{"formula": "CrFe2Pt4", "sg": "C2/m", "case": "(001) surface, slab: large", "xc": "RPBE", "adsorption energy of H by RPBE [eV]": -0.25, "adsorption energy of O by RPBE [eV]": 1.16, "adsorption energy of H less that of O by RPBE [eV]": -1.41}
{"formula": "La1 Ni1 O2", "sg": "#123", "case": "(001) surface", "xc": "RPBE", "adsorption energy of H by RPBE [eV]": -0.17, "adsorption energy of O by RPBE [eV]": 0.24, "adsorption energy of H less that of O by RPBE [eV]": -0.41}
{"formula": "Ba1 Cu3 O4", "sg": "#65", "case": "(001) surface", "xc": "RPBE", "remark": "relaxed again to a volume 9% larger than its try's", "adsorption energy of H by RPBE [eV]": -0.45}
{"formula": "Ge1 Sn1 Tb1", "sg": "#63", "case": "(010) surface", "xc": "RPBE", "adsorption energy of H by RPBE [eV]": -0.09}
{"formula": "Ni15Zn12Al2As2", "sg": "R-3m", "case": "(0001) surface, slab: large", "xc": "RPBE", "adsorption energy of H by RPBE [eV]": 0.45, "adsorption energy of CO by RPBE [eV]": -0.45, "adsorption energy of H less that of CO by RPBE [eV]": 0.89}
{"formula": "Ni1 P1 Ta2", "sg": "#11", "xc": "RPBE", "remark": "−0.93 eV and −0.82 eV on other faces", "adsorption energy of H by RPBE [eV]": -0.64}